compound  space group  system  theory  remark  result
Hf6PtAu  Pm-3  -  r²SCAN  -  bulk modulus 144 GPa
AgTeSe  P1  -  r2SCAN+rVV10  -  mean Bader charge (Ag) 0.24 e; mean Bader charge (Te) 0.24 e; mean Bader charge (Se) -0.48 e
Ga2ZnAgY  I-4m2  -  r²SCAN  -  width of hyperbolic range 0.00 eV; mean interband ε2 from 800 to 2500 nm 22
Ga2AuPd2  P4/mbm  -  r²SCAN  -  interband ε2 (3 eV) 10; interband ε2 (5 eV) 6.3
hexagonal perovskite barium nickelate  -  -  r2SCAN+U  -  shear modulus 29.6 GPa; Young's modulus 80.8 GPa
BeCdS2  I-42d  S antisite on the Cd site (S_{Cd}), defect formation energy minimized over growth conditions  r2SCAN with HSE06 band edges  -  formation energy with Fermi level at valence band top (charge +4) 1.22 eV; formation energy with Fermi level at valence band top (charge +3) 0.61 eV; formation energy with Fermi level at valence band top (charge +1) 1.06 eV; formation energy with Fermi level at valence band top (charge 0) 1.85 eV; formation energy with Fermi level at valence band top (charge -1) 3.97 eV; formation energy with Fermi level at valence band top (charge -2) 6.45 eV
chalcopyrite MgGeP2(001)/cubic ZnSe(100) heterostructure  -  -  r2SCAN+rVV10 with HSE06 band edges  -  valence offset (film less substrate) -0.0779 eV; conduction offset (film less substrate) -0.334 eV
MoMgRa2O6  Fm-3m  -  r²SCAN  -  highest phonon frequency 745 cm-1; mean phonon frequency 310 cm-1; Debye temperature of the mean phonon frequency 595 K; widest phonon gap 45 cm-1; zero point energy 57.7 meV/atom; isochoric specific heat at 298 K 0.302 J/(g K)
CaWON2  P1  -  r²SCAN  signs depend on the cell's orientation  piezoelectric stress coefficient (e21) -0.44 C/m²; piezoelectric stress coefficient (e22) 1.60 C/m²; piezoelectric stress coefficient (e23) -0.02 C/m²; piezoelectric stress coefficient (e24) -1.94 C/m²; piezoelectric stress coefficient (e25) -0.61 C/m²; piezoelectric stress coefficient (e26) -0.96 C/m²
Nb2TiCN2  P-3m1  -  HSEsol  without LO-TO splitting  highest zone-center phonon frequency 693 cm-1
Zn6SrBa5  Cmmm  -  r²SCAN  -  electrons per atom (filled shells, Ba 5p) 6.0; band centre from the Fermi level (filled shells, Ba 5p) -14.06 eV; electrons per atom (filled shells, Zn 3d) 10; band centre from the Fermi level (filled shells, Zn 3d) -7.21 eV
LaNiCu2  R3m  -  PET-OMat-S (machine-learned potential)  -  lowest optical phonon at the zone centre (negative if imaginary) 72.73 cm⁻¹